At the DFT-HSE06 level, copper iron oxide (Cu5FeO4) in C2 shows an enthalpy of formation of -0.76 eV atom⁻¹.